Computed values

With hybrid DFT (HSE06), we obtain for Mo on Zr's site in amorphous ZrO2 (mean over sites) (remark: this method missed its lab check; a learned potential made the glass) a vertical charge transition level above the VBM, charge +2 to +1 of 3.50 eV, an unrelaxed charge transition level, energy below E_CBM, +2 → +1 in the +2 geometry of 1.71 eV, a vertical charge transition level above the VBM, charge +1 to +2 of 1.19 eV, an unrelaxed charge transition level, energy below E_CBM, +1 → +2 in the +1 geometry of 4.02 eV, a vertical charge transition level above the VBM, charge +1 to 0 of 4.17 eV and an unrelaxed charge transition level, energy below E_CBM, +1 → 0 in the +1 geometry of 1.04 eV.

With hybrid DFT (HSE06), we obtain for a Ge substitutional on Si in Si0.4N0.4O0.2 glass (mean of the individual site values) (remark: this method missed its lab check in oxides; a learned potential made the glass) a vertical charge transition level above the VBM, charge -1 to 0 of 2.02 eV and an unrelaxed charge transition level, energy below E_CBM, -1 → 0 in the -1 geometry of 2.68 eV.

With hybrid DFT (HSE06), we obtain for an O-site vacancy in La0.4O0.6 glass (mean of the individual site values) (remark: this method missed its lab check; a learned potential made the glass; only 2 of 11 sites gave a value) a vertical charge transition level above the VBM, charge 0 to -1 of 4.71 eV and an unrelaxed charge transition level, energy below E_CBM, 0 → -1 in the 0 geometry of 0.04 eV.

With hybrid DFT (HSE06), we obtain for Ba on Ti's site in amorphous TiO2 (mean over sites) (remark: this method missed its lab check; a learned potential made the glass; only 3 of 6 sites gave a value) a vertical charge transition level above the VBM, charge -2 to -1 of 0.09 eV and an unrelaxed charge transition level, energy below E_CBM, -2 → -1 in the -2 geometry of 4.15 eV.

Calculations on a Sn-site vacancy in Zn0.2Sn0.2O0.6 glass (mean of the individual site values) with hybrid DFT (HSE06) (remark: this method missed its lab check; a learned potential made the glass; often inside a band) yield a vertical charge transition level above the VBM, charge -3 to -4 of 3.25 eV and an unrelaxed charge transition level, energy below E_CBM, -3 → -4 in the -3 geometry of -0.74 eV.

Calculations on interstitial F in amorphous Nb2O5 (mean over sites) with hybrid DFT (HSE06) (remark: this method missed its lab check; a learned potential made the glass) yield a vertical charge transition level above the VBM, charge 0 to -1 of 2.85 eV and an unrelaxed charge transition level, energy below E_CBM, 0 → -1 in the 0 geometry of 1.46 eV.

Calculations on W on In's site in amorphous In2O3 (mean over sites) with hybrid DFT (HSE06) (remark: this method missed its lab check; a learned potential made the glass; only 2 of 5 sites gave a value) yield a vertical charge transition level above the VBM, charge +2 to +3 of 1.42 eV and an unrelaxed charge transition level, energy below E_CBM, +2 → +3 in the +2 geometry of 0.73 eV.

Calculations on a Cr substitutional on Si in Hf0.1667Si0.1667O0.6667 glass (mean of the individual site values) with hybrid DFT (HSE06) (remark: this method missed its lab check; a learned potential made the glass) yield a vertical charge transition level above the VBM, charge +2 to +1 of 1.66 eV, an unrelaxed charge transition level, energy below E_CBM, +2 → +1 in the +2 geometry of 4.28 eV, a vertical charge transition level above the VBM, charge +1 to 0 of 2.48 eV, an unrelaxed charge transition level, energy below E_CBM, +1 → 0 in the +1 geometry of 3.46 eV, a vertical charge transition level above the VBM, charge 0 to -1 of 4.77 eV and an unrelaxed charge transition level, energy below E_CBM, 0 → -1 in the 0 geometry of 1.17 eV.